DFT-PBEsol predicts that Hg2Cd3S3Te2 (#119) (+1.2% axial strain in the [001] direction) has an energy relative to the unstrained cell of 0.273 meV/atom and a uniaxial stress, positive in tension of 0.293 GPa.

r²SCAN+rVV10 predicts that N-diniobium pentoxide ((100) biaxial strain, ε = +1.5%) has an energy relative to the unstrained cell of 5.072 meV/atom and a mean in-plane stress, positive in tension of 3.843 GPa.

MACE-MPA-0 (machine-learned potential) gives PtDySb (#119) (-1% axial strain in the [001] direction) an energy relative to the unstrained cell of 0.930 meV/atom and a uniaxial stress, positive in tension of -1.256 GPa.

DFT-r2SCAN gives rhombohedral Bi (R-3m) (+1.5% uniaxial strain along [11-20], other dimensions held) an energy relative to the unstrained cell of 1.631 meV/atom and a uniaxial stress, positive in tension of 0.982 GPa.

r²SCAN+SOC gives stannite-type SnHgCu2S4 ((001) biaxial strain, ε = +1.5%) an energy relative to the unstrained cell of 2.094 meV/atom and a mean in-plane stress, positive in tension of 1.042 GPa.

DFT-HSE06 gives NiCo2Si3P6 (#5) (+2.4% (010) biaxial strain, out-of-plane dimension fixed) an energy relative to the unstrained cell of 14.32 meV/atom and a mean in-plane stress, positive in tension of 5.649 GPa.

DFT (LDA) predicts that In2SnS (I-42d) (+1.5% biaxial strain in the (001) plane) has an energy relative to the unstrained cell of 1.884 meV/atom and a mean in-plane stress, positive in tension of 0.725 GPa.

r²SCAN+D3(BJ) predicts that scandium(III) iodide (#148) ((0001) biaxial strain, ε = -3%) has an energy relative to the unstrained cell of 10.41 meV/atom and a mean in-plane stress, positive in tension of -1.563 GPa.

DFT-r2SCAN gives AuNa4IBrCl (#10) (-0.8% axial strain in the [001] direction) an energy relative to the unstrained cell of 0.153 meV/atom and a uniaxial stress, positive in tension of -0.226 GPa.

BEEF-vdW predicts that AlInP2 (#115) ((110) biaxial strain, ε = +1.5%) has an energy relative to the unstrained cell of 3.337 meV/atom and a mean in-plane stress, positive in tension of 1.495 GPa.

DFT-r2SCAN predicts that ZnTe (F-43m) (+2.4% uniaxial strain along [110]) has an energy relative to the unstrained cell of 3.186 meV/atom and a uniaxial stress, positive in tension of 1.527 GPa.

PET-MAD-S 1.6+D3(BJ) (machine-learned potential) predicts that MoZnN2 (#194) ((10-10) biaxial strain, ε = -1.5%) has an energy relative to the unstrained cell of 8.360 meV/atom and a mean in-plane stress, positive in tension of -9.432 GPa.

optPBE-vdW gives ZrHfSe2Te2 (#8) (+3% (100) biaxial strain, out-of-plane dimension fixed) an energy relative to the unstrained cell of 14.21 meV/atom and a mean in-plane stress, positive in tension of 2.601 GPa.

DFT-r2SCAN gives Ag2YbLiSb2 (#164) ((0001) biaxial strain, ε = +1.5%) (remark: doubtful) an energy relative to the unstrained cell of 3.375 meV/atom.

PET-OMAD-S (machine-learned potential) gives BaZrN2 (P4/nmm) (-1.5% uniaxial strain along [001]) an energy relative to the unstrained cell of 1.317 meV/atom and a uniaxial stress, positive in tension of -1.610 GPa.

HSEsol predicts that SnIn2Rh2 (#164) ((0001) biaxial strain, ε = -3%) (remark: doubtful) has an energy relative to the unstrained cell of 28.62 meV/atom.